Within r2SCAN+rVV10, the tetragonal ZnSiAs2 (100)/tetragonal AlGaAs2 (001) [zincblende (100)] interface, coincidence cell 4 is found to have a minimum atom–atom separation across the interface of 2.41 Å and an interfacial dipole step Δ_dip of -0.21 eV.
Within r2SCAN+rVV10, Tl3PS4 in Pnma is found to have a B/G of 4.07, a longitudinal sound velocity of 2.26 km s⁻¹, a transverse wave speed cT of 0.97 km s⁻¹, an average sound velocity of 1.10 km s⁻¹, a characteristic Debye temperature Θ of 110 K and a κph,min of 0.26 W/mK.
Within DFT (r2SCAN), NaPdInF6 in P-31c, #163 is found to have a CBM effective mass of 34.00 mₑ.
Fr2NaSbCl6 in Fm-3m, #225 was studied in r2SCAN+rVV10, where its hull distance equals 0.0 meV per atom, its mass density equals 4.31 g/cm3 and its SOC-corrected formation energy equals -1.844 eV atom⁻¹.
Within DFT-PBEsol, Rh4Sn3Pb5 in P-43m, #215 ([110] axis strained uniaxially by +1.2%) is found to have a min. optical phonon freq. at Γ (imag. as negative) of 47.61 cm^-1.
Hf on the Ge site in α-GeTe (defect formation energy minimized over growth conditions) was studied in r2SCAN+rVV10 with HSE06 band edges (remark: further charges may be stable), where its formation energy E_f of the defect with charge +2 for a Fermi level at the top of the valence band equals 1.18 eV, its formation energy E_f of the defect with charge +1 for a Fermi level at the top of the valence band equals 1.90 eV and its formation energy E_f of the defect with charge 0 for a Fermi level at the top of the valence band equals 2.63 eV.
Within HSE06+BSE, Ba2LaNbO6 in C2/m, #12 ([010] axis strained uniaxially by -1.5%) (remark: doubtful) is found to have a lowest direct exciton binding energy of 0.636 eV, an optical gap (lowest bright exciton) of 4.333 eV and an index of refraction at 589 nm (excitons included) of 2.233.
Within DFT (r2SCAN), the (0001) surface of Hf3Hg2N2 in R-3m is found to have a surface energy σ of 0.85 J/m2.
Within r2SCAN+D3(BJ), MgZnPt3Si in R3m, #160 is found to have a ΔHf of -0.68 eV atom⁻¹.
Within r2SCAN+rVV10, Sn2CdS3 in I4/mmm is found to have a min. optical phonon freq. at Γ (imag. as negative) of -68.24 cm^-1.
Mn on the Si site in sinoite (Si2ON2) was studied in r2SCAN with HSE06 band edges (remark: further charges may be stable), where its charge-state transition level (+1/0) referenced to the VBM equals 1.56 eV, its charge-state transition level (+1/0) under the CBM equals 5.04 eV, its charge-state transition level (0/-1) referenced to the VBM equals 2.66 eV, its charge-state transition level (0/-1) under the CBM equals 3.95 eV, its charge-state transition level (-1/-2) referenced to the VBM equals 4.15 eV and its charge-state transition level (-1/-2) under the CBM equals 2.46 eV.
Al on the Mg site in wurtzite MgSe was studied in r2SCAN+rVV10 with HSE06 band edges (remark: further charges may be stable), where its unpaired electron count at charge +1 equals 0.00 and its unpaired electron count at charge 0 equals 1.
Within the study of doping limits (r2SCAN, against HSE06's band edges), Ca3NF3 in Pm-3m, #221 is found to have an E_CBM − E_pin for n-type doping of 0.13 eV, a p-type Fermi-level pinning energy above the valence-band maximum of 0.71 eV and a min(n-type doping limit below CBM, p-type doping limit above VBM) of 0.13 eV.
Sr2Ca2BiSbO in I4mm, #107 was studied in HSE06 + SOC, where its undoped electrical conductivity over relaxation time along the a axis at 600 K equals 0.00074 ×10¹⁸ per Ω m s, its undoped electrical conductivity over relaxation time along the a axis at 900 K equals 0.024 ×10¹⁸ per Ω m s, its σc/τ (undoped, 600 K) equals 9.8e-05 ×10¹⁸ per Ω m s and its σc/τ (undoped, 900 K) equals 0.0036 ×10¹⁸ per Ω m s.
Within DFT (r2SCAN), SnAs2O4 in P21/c, #14 (T = 300 K) is found to have a phonon frequency at 50% of cumulative κ_lat (grain size 100 nm) of 37 cm^-1 and a phonon frequency at 90% of cumulative κ_lat (grain size 100 nm) of 496 cm^-1.
Within DFT (r2SCAN), Fe5Cu in Cmmm, #65 is found to have a principal EFG component Vzz at the Cu site of 1.41 ×10²¹ V/m², a η of the EFG at Cu of 0.81, an unsigned quadrupole coupling constant (QCC) of Cu of 7.48 MHz and a position of the highest-frequency peak in the copper NQR spectrum of 4.13 MHz.
ordered Hf0.5Zr1.5CN in Pmmm, #47 (lattice parameters set to HfTi3C2N2 values) was studied in DFT (r2SCAN), where its bulk resistivity at room temperature equals 7.8 μΩ-cm.
Within DFT (r2SCAN), ordered Mg0.5Zn0.5SiP2 in I-4, #82 (T = 600 K) is found to have a median mean free path of heat-carrying phonons of 140 nm, a median group velocity of heat-carrying phonons of 3.7 km s⁻¹ and a median relaxation time of heat-carrying phonons of 30 ps.
Within r2SCAN and HSE06, BaCuTe2O7 in Ama2, #40 is found to have an elastic constant C44 of 27.8 GPa, an elastic constant C55 of 65.4 GPa and an elastic constant C66 of 33.3 GPa.
Within hybrid DFT (HSE06), Zn2Sc2Zr in I4/mmm, #139 (lattice parameters set to Mg2Sc2Zr values) is found to have a calculated band-gap energy of 0.00 eV.
Within r2SCAN+rVV10 shifted to the HSE06 gap, C10H12N6O2 in P21/c, #14 is found to have a long-wavelength limit of the optical refractive index n∞ of 1.77, an ε_inf of 3.15, a refractive index at 589 nm of 1.82, an optical birefringence (λ → ∞) of 0.354, a birefringence at a wavelength of 589 nm of 0.396 and an Abbe no. of 24.
BiInS in Pnma, #62 was studied in r2SCAN+rVV10, where its minimum In–S interatomic distance equals 2.53 Å and its minimum Bi–In interatomic distance equals 2.87 Å.
PrPdGa in Pnma, #62 was studied in DFT (r2SCAN), where its colour parameter L* equals 77, its color coordinate a* equals 5, its color parameter b* equals 8 and its CIE 1976 a,b chroma equals 10.
BaY4Ag5 in P4/mmm, #123 was studied in DFT (r2SCAN), where its mean atomic volume equals 25.4 A^3/atom.